Li3CuNp2S6 (space group C2/m) / DFT-r2SCAN / effective electron mass in the b direction: 7.8 m_e / me* along a: 8.5 m_e
AuFeBr4 (space group P-42c) / r2SCAN+U+rVV10 / electron effective mass in the ab plane: 7.4 m_e / c-axis electron effective mass: 11 m_e
delafossite YCuO2 (space group R-3m) / DFT-r2SCAN / electron effective mass in the ab plane: 0.66 m_e / c-axis electron effective mass: 0.82 m_e
ReBa2KN4 (space group P21) / DFT-r2SCAN / effective electron mass in the b direction: 0.80 m_e / electron effective mass at 12° from the c axis: 1.2 m_e / effective electron mass at 12° to the a* axis: 3.9 m_e
IrKH2Cl8 (space group P-1) / r2SCAN+rVV10 / effective electron mass along a direction 2° from [010]: 2.3 m_e / conduction-band effective mass at 20° from [10−1]: 40 m_e
PuFeHgO6 (space group P-31c) / r2SCAN+U / electron effective mass in the ab plane: 1.8 m_e / c-axis electron effective mass: 2.6 m_e
AlH6P3O6 (space group C2/c) / DFT-r2SCAN / electron mass 4° off the a-axis: 0.89 m_e / effective electron mass in the b direction: 0.99 m_e / electron effective mass at 4° from the normal to the ab plane: 1.1 m_e
USr3N4 (space group P2/c) / DFT-r2SCAN / electron effective mass at 10° from the c axis: 6.8 m_e / effective electron mass at 10° to the a* axis: 8.8 m_e / effective electron mass in the b direction: 13 m_e
ScYO3 (space group Ibca) / DFT-r2SCAN / effective electron mass in the b direction: 0.92 m_e / me* along a: 0.95 m_e / c-axis electron effective mass: 1.0 m_e
EuGe2I6 (space group C2/m) / r2SCAN+rVV10 / effective electron mass in the b direction: 0.22 m_e / electron effective mass at 2° from the c axis: 1.0 m_e / effective electron mass at 2° to the a* axis: 11 m_e
SnIn2SrBr6 (space group R3) / r2SCAN+rVV10 / electron effective mass in the ab plane: 2.0 m_e / c-axis electron effective mass: 0.71 m_e
V2LiRbO6 (space group C2/c) / DFT-r2SCAN / electron effective mass at 4° from the c axis: 1.8 m_e / effective electron mass in the b direction: 9.8 m_e / effective electron mass at 4° to the a* axis: 22 m_e
CoW(PO4)2 (space group P21/m) / r2SCAN+U / effective electron mass in the b direction: 1.1 m_e / me* along a: 8.5 m_e
GeSi15 (space group P1) / DFT-r2SCAN / effective electron mass at 10° to the a* axis: 0.27 m_e / conduction-band effective mass normal to that direction: 0.26 m_e
La2MoO6 (space group I-42m) / DFT-r2SCAN / electron effective mass in the ab plane: 3.7 m_e / c-axis electron effective mass: 11 m_e
LaAt3 (space group Cmcm) / r2SCAN+rVV10 / me* along a: 1.1 m_e / c-axis electron effective mass: 1.3 m_e / effective electron mass in the b direction: 2.0 m_e
K3RuH7 (space group Fmm2) / DFT-r2SCAN / effective electron mass in the b direction: 0.54 m_e / c-axis electron effective mass: 0.91 m_e / me* along a: 1.1 m_e
Sn5Tl4S12 (space group P-1) / r2SCAN+rVV10 / electron mass 3° off the a-axis: 0.36 m_e / effective mass of electrons (3° from the normal to the a–c plane): 1.2 m_e / electron effective mass at 3° from the c axis: 1.8 m_e
ThCaRb2S4 (space group P2/m) / r2SCAN+rVV10 / effective electron mass in the b direction: 0.56 m_e / me* along [101]: 0.61 m_e / conduction-band effective mass at 6° from [10−1]: 2.8 m_e
RbGdTe2 (space group R-3m) / r2SCAN+rVV10 / electron effective mass in the ab plane: 0.56 m_e / c-axis electron effective mass: 0.89 m_e
Sr3B6O11F2 (space group P21) / DFT-r2SCAN / electron effective mass at 16° from the c axis: 0.55 m_e / effective electron mass at 16° to the a* axis: 0.66 m_e / effective electron mass in the b direction: 0.70 m_e
Sr6MgW4O18 (space group P1) / r2SCAN+U / effective electron mass along a direction 4° from [010]: 14 m_e / electron mass 7° off the a-axis: 21 m_e
MnFr3O4 (space group Imm2) / r2SCAN+U+rVV10 / effective electron mass in the b direction: 5.1 m_e / c-axis electron effective mass: 19 m_e
NbTaSe4 (space group P-6m2) / r2SCAN+rVV10 / electron effective mass in the ab plane: 1.7 m_e / c-axis electron effective mass: 8.9 m_e